Simulation summary

Task: estimate the rev-vdW-DF2 result for CuNCO in P21/m.
Answer: direction-averaged hole mass mh (harmonic mean) 1.679 m0, polycrystalline shear modulus in the Voigt-Reuss-Hill approximation 6.29 GPa, E_VRH 16.38 GPa and VRH Poisson's ratio 0.303

Task: estimate the DFT-r2SCAN result for Na2MnSiSe4 in P-4.
Answer: direction-averaged hole mass mh (harmonic mean) 1.717 m0 and maximum local spin moment 4.364 μ_B

Q: What does DFT-r2SCAN give for Ba2MgSe2Cl2 in I4/mmm?
A: The direction-averaged hole mass mh (harmonic mean) is 0.700 m0.

Task: estimate the DFT-PBEsol result for CdPb2SnS4 in C2/m.
Answer: direction-averaged hole mass mh (harmonic mean) 0.290 m0, polycrystalline shear modulus in the Voigt-Reuss-Hill approximation 26.38 GPa, E_VRH 69.59 GPa, VRH Poisson's ratio 0.319 and vL (polycrystal) 3.822 km/s

Q: What does rev-vdW-DF2 give for HfO3 (hafnium oxide) in Cmcm (ε_biax = +1% in the (010) plane, all other strains zero) (remark: doubtful)?
A: The direction-averaged hole mass mh (harmonic mean) is 3.331 m0.

Q: What does DFT-PBEsol give for AgMg2GaS4 (silver magnesium gallium sulfide) in I-42m (remark: doubtful)?
A: The direction-averaged hole mass mh (harmonic mean) is 2.033 m0.

Q: What does MGGAC give for intermetallic LiHfRhSn in F-43m?
A: The direction-averaged hole mass mh (harmonic mean) is 0.579 m0.

Task: estimate the DFT-PBEsol result for Ba2P2O7 (dibarium diphosphate) in C2/m.
Answer: direction-averaged hole mass mh (harmonic mean) 2.761 m0

Q: What does rev-vdW-DF2 give for SnPb3O6 (tin lead oxide) in R3 (remark: doubtful: two programs disagree under rev-vdW-DF2)?
A: The direction-averaged hole mass mh (harmonic mean) is 1.230 m0.

Task: estimate the DFT-HSE06 result for KBiZr2O6 (potassium bismuth zirconium oxide) in P4mm (remark: doubtful).
Answer: direction-averaged hole mass mh (harmonic mean) 0.765 m0

Q: What does GLLB-SC give for MgHgTe2 (magnesium mercury telluride) in P3m1?
A: The direction-averaged hole mass mh (harmonic mean) is 0.181 m0.

Q: What does DFT-PBEsol give for BaSr2CaSe4 in P2/m?
A: The direction-averaged hole mass mh (harmonic mean) is 0.466 m0, the polycrystalline shear modulus in the Voigt-Reuss-Hill approximation is 27.79 GPa, the E_VRH is 69.20 GPa, the VRH Poisson's ratio is 0.245 and the vL (polycrystal) is 4.222 km/s.

Q: What does v2-sregTM give for NaLi2TaO4 in C2/m (remark: doubtful)?
A: The direction-averaged hole mass mh (harmonic mean) is 1.247 m0.

Task: estimate the DFT-r2SCAN result for Zn2SnSiP4 in I-4.
Answer: direction-averaged hole mass mh (harmonic mean) 0.256 m0 and maximum zone-centre vibrational frequency of the computational cell 458.4 1/cm

Q: What does DFT-PBEsol give for Ga5Al3As8 in R3m (+1% uniaxial strain along [11-20])?
A: The direction-averaged hole mass mh (harmonic mean) is 0.128 m0, the total energy per atom referenced to zero strain is 0.723 meV per atom and the stress along the uniaxial loading direction (positive for tension) is 1.072 GPa.

Q: What does OFR2 give for CaLaAgSe3 (calcium lanthanum silver selenide) in P21/m?
A: The direction-averaged hole mass mh (harmonic mean) is 0.928 m0.

Task: estimate the DFT-PBEsol result for Na5PS in P4/mmm (remark: doubtful).
Answer: direction-averaged hole mass mh (harmonic mean) 0.697 m0

Q: What does r2SCAN+D4 give for KNa3S2 (potassium sodium sulfide) in P-4m2 (remark: doubtful)?
A: The direction-averaged hole mass mh (harmonic mean) is 4.616 m0.

Task: estimate the DFT-r2SCAN result for Sr3Lu2O5Te in P4/mmm.
Answer: direction-averaged hole mass mh (harmonic mean) 0.712 m0, polycrystalline shear modulus in the Voigt-Reuss-Hill approximation 37.80 GPa, E_VRH 98.06 GPa, elastic stiffness coefficient c11 161.2 GPa and elastic stiffness coefficient c12 96.21 GPa

Q: What does DFT-PBEsol give for Rh2BiSbS2 in P21 (4/4 superlattice) (remark: doubtful)?
A: The direction-averaged hole mass mh (harmonic mean) is 0.398 m0.

Q: What does vdW-DF-cx give for MgGa2PbN4 (magnesium gallium lead nitride) in I-42m?
A: The direction-averaged hole mass mh (harmonic mean) is 0.250 m0.

Q: What does r2SCAN+D3(BJ) give for C4H10Br2CuN10 in P-1 (P = 8 GPa)?
A: The direction-averaged hole mass mh (harmonic mean) is 2.664 m0 and the maximum local spin moment is 0.592 μ_B.

Task: estimate the MS-PBEl result for Ga2Se2Te in I41md (-0.5% equibiaxial strain in (100)).
Answer: direction-averaged hole mass mh (harmonic mean) 0.550 m0, total energy per atom referenced to zero strain 0.625 meV per atom and half-trace of the in-plane stress tensor (compression negative) -0.245 GPa

Task: estimate the rev-vdW-DF2 result for K2CdSiS3Te in Cm (remark: doubtful).
Answer: direction-averaged hole mass mh (harmonic mean) 1.064 m0